C₂N₄Sn (space group Pn3̄m)
functional: B1WC
theoretical direct band gap: 5.242 eV

half-Heusler BiHoPd, H interstitial, under the most favorable growth conditions for the defect
functional: r2SCAN with HSE06 band edges
E_f(q = +1, EF = E_VBM): 1.75 eV
E_f(q = 0, EF = E_VBM): 1.51 eV
E_f(q = -1, EF = E_VBM): 1.52 eV

LiGe (space group P2/m), (11-1) surface
functional: DFT-r2SCAN
vacuum work function: 3.71 eV

Cd3Pt4Zn (space group I4/mmm)
functional: DFT-PBEsol
average DOS within approximately ±0.2 eV of the Fermi level: 0.253 states/eV per atom

PbSc₂Se₄ (lead scandium selenide) (space group Pnma)
functional: r2SCAN+rVV10
electric field gradient Vzz at Pb: 3.66 ×10²¹ V/m²
asymmetry parameter of the electric field gradient at Pb: 0.91

Mo(110) on Hf-ended HfB2(0001) (aluminium diboride structure)
functional: r2SCAN+rVV10
work of separation: 4.95 J m⁻²
work of adhesion (capped at twice the metal surface energy): 4.95 J m⁻²
contact angle (CA): 62 °
vertical distance across the interface: 2.53 Å

cubic GeTe(110)/α-Ge₃N₄(101̄0)
functional: r2SCAN+rVV10
work of separation: 1.73 J m⁻²
minimum atom–atom distance between film and substrate: 1.86 Å

CaAu2As2 (space group I4/mmm)
functional: DFT-PBEsol
mean atomic volume: 20.6 A^3/atom

Pd3Te4 (space group I41/amd), Pt substituting for Pd (4-fold site), 1 in 12
functional: TM
remark: doubtful: it includes the strain energy of another functional's geometry
ΔE_sub: 0.20 eV

CuGeO3 (space group Pbam)
functional: r2SCAN+U
energy above the convex hull: 14 meV atom⁻¹
density ρ: 5.09 g/cc
observed: CuGeO3 (Pmma): density = 5.11 g/cm³

Cd₂Cl₁₂Ir₂KRb (space group C2), [100] axis strained uniaxially by -1%
functional: r2SCANh
theoretical direct band gap: 3.467 eV

Cu2Se3S (space group Pm)
functional: DFT-r2SCAN
remark: metallic, and in good metals electrons carry most of the heat
Pugh's ductility index (B/G): 2.64
longitudinal sound velocity: 4.40 km s⁻¹
shear wave velocity: 2.21 km s⁻¹
mean acoustic wave velocity: 2.47 km s⁻¹
Debye temperature θD: 277 K
minimum lattice contribution to the thermal conductivity: 0.69 W m⁻¹ K⁻¹